First-principles data

compound  symmetry  case  theory  remark  result
Zn2CuP2O8  #2  biaxial ε_∥ = -2.4%, (100) plane  DFT-r2SCAN  -  largest local magnetic moment (spin contribution) 0.682 Bohr magnetons; E_strain 7.087 meV atom⁻¹; mean in-plane stress (negative in compression) -3.980 GPa
Ga2Zr2Sc  #127  (210) surface  DFT-r2SCAN  -  γ_surf 1.81 J/m²
ordered Ba0.5Sr1.5Au  #12  -  DFT-r2SCAN  -  ΔE_f -0.53 eV per atom
Ga3FeHf3Ge2  #189  -  DFT-r2SCAN  -  minimum Fe–Ga interatomic distance 2.49 Å; minimum Ga–Ge interatomic distance 2.61 Å; minimum Hf–Fe interatomic distance 2.61 Å
Ca(SCN)2·2H2O  #62  -  r²SCAN+rVV10  -  n(H 1s) per atom summed over filled states 0.4; H 1s-band center vs. VBM (occupied states) -8.24 eV; n(S 3p) per atom summed over filled states 4.4; S 3p-band center vs. VBM (occupied states) -2.19 eV
AuTi  #123  -  DFT-r2SCAN  -  density 12.02 g/cm³; E_coh 4.48 eV per atom; density of states at the Fermi energy 0.748 per eV per atom
IrRu2V  #1  -  DFT-HSE06  -  calculated electronic band gap 0.00 eV
Pr2SbO5F  #14  -  DFT-r2SCAN  -  principal component of the electric field gradient at the antimony site 6.82 ×10²¹ V/m²; Sb-site field-gradient asymmetry parameter 0.12; absolute value of eQV_zz/h at the antimony nucleus 89.5 MHz; highest zero-field quadrupole resonance frequency of the Sb nuclei 26.8 MHz; principal component of the electric field gradient at the fluorine site -3.44 ×10²¹ V/m²; F-site field-gradient asymmetry parameter 0.73
NpSr2Tl3Se6  #12  -  r²SCAN+rVV10  -  ΔE_f -1.35 eV per atom
Pr2O2BrCl  #99  -  DFT-r2SCAN  -  electron DOS mass m_de 0.53 m_e; effective density of states in the conduction band at room temperature 9.8e+18 per cm³; energy separation to the next conduction band 0.31 eV; hole eff. mass 1.8 m_e; m_dh* 4.2 m_e; VB effective density of states at room temperature 2.2e+20 per cm³
Pd4CsS2  #65  -  DFT-r2SCAN  -  area-averaged γ of the equilibrium crystal shape (ECS) 0.50 J/m²; Wulff area fraction of the main facet family 38 %; ECS flatness 1.55; elongation of the equilibrium crystal shape 1.27; degree of sphericity of the equilibrium crystal habit 0.88; 5 nm particle formation energy -0.443 eV per atom
amorphous Si56B33Ti11 oxide  -  -  r²SCAN with HSE06's shift  a learned potential made the glass  calculated optical band gap (Tauc) 5.360 eV; refractive index (633 nm) 1.527
Zn4AgInY6  #139  -  r²SCAN+SOC  -  ΔE_f -0.44 eV per atom
Bi3Mg2Ta3O14  P1  -  DFT-r2SCAN  -  magnetic moment per atom 0.00 μB per atom
amorphous Zn62Ga38 oxide  -  -  r²SCAN+rVV10  a learned potential made the glass  density 5.37 g/cm³
MgSeO4  #63  hydrogen in an interstitial position, chemical potential limit: equilibrium with host decomposition phases  r²SCAN with HSE06 band edges  -  defect formation energy E^f for a mid-gap Fermi level 1.23 eV
Zr2MgScN  #123  -  DFT-r2SCAN  -  absolute value of eQV_zz/h at the magnesium nucleus 0.601 MHz; highest zero-field quadrupole resonance frequency of the Mg nuclei 0.180 MHz; principal component of the electric field gradient at the zirconium site -15.3 ×10²¹ V/m²; Zr-site field-gradient asymmetry parameter 0.35; absolute value of eQV_zz/h at the zirconium nucleus 65.2 MHz; highest zero-field quadrupole resonance frequency of the Zr nuclei 19.1 MHz
Be5Au/GaP(110) contact  -  -  DFT-r2SCAN  -  γ_int 1.07 J/m²
Zr6CN5  #164  -  DFT-HSE06  -  minimum optical phonon frequency ω_min at the Γ point (imaginary modes negative) 96.49 cm-1
Sn3SSeTe  #107  -  DFT-HSE06  -  calculated electronic band gap 0.37 eV
Ga5NiSc2  #139  -  DFT-r2SCAN  -  calculated electronic band gap 0.00 eV
Hf2ON2  #14  -  DFT-r2SCAN  -  energy spacing of the two uppermost valence bands 0.28 eV
PtRu3La2Ge4  #115  -  DFT-r2SCAN  -  G 72.4 GPa; elastic modulus 182 GPa; Poisson's ratio (μ) 0.26; density 9.37 g/cm³; bulk modulus −V(∂P/∂V) 124 GPa; A^U 0.20
GdLiCl4  #88  -  PBEsol, at the ground state's structure  -  estimated E_C − E_5d(Ce³⁺) 1.26 eV
TlTi2  #139  -  DFT (LDA)  -  DOS within ~0.2 eV of E_F 0.878 states/eV per atom; average band velocity magnitude at E_F 2.725 10⁵ m/s
GaNi2Y  #194  -  LAK  -  calculated electronic band gap 0.00 eV
Ba2MnPt3Sn4  P-4m2  -  DFT-r2SCAN  -  absolute value of eQV_zz/h at the manganese nucleus 5.32 MHz; highest zero-field quadrupole resonance frequency of the Mn nuclei 1.59 MHz
In3Co5  #229  -  DFT-r2SCAN  -  DOS within ~0.4 eV of E_F 0.797 states/eV per atom; spin polarisation in the vicinity of the Fermi level -51.73 %; highest zone-center phonon frequency of the computed cell 260.5 cm-1; largest local magnetic moment (spin contribution) 2.188 Bohr magnetons
TiSn3O8  Immm  -  GW (G0W0 from r²SCAN)  -  calculated electronic band gap 4.17 eV
FeBa2O3F  #129  -  r²SCAN+U  -  minimum Fe–O interatomic distance 1.91 Å; minimum Ba–O interatomic distance 2.68 Å; minimum Ba–F interatomic distance 2.74 Å
CaCrSi4O10  P4/ncc  at 300 K  r²SCAN+U  -  phonon frequency at which cumulative κ_lat reaches 90% of the total 408 cm-1
WZrCaO6  #163  -  DFT-r2SCAN  -  absolute value of eQV_zz/h at the zirconium nucleus 23.8 MHz; highest zero-field quadrupole resonance frequency of the Zr nuclei 7.15 MHz; principal component of the electric field gradient at the tungsten site 5.62 ×10²¹ V/m²; W-site field-gradient asymmetry parameter 0.00; principal component of the electric field gradient at the oxygen site 1.23 ×10²¹ V/m²; O-site field-gradient asymmetry parameter 0.17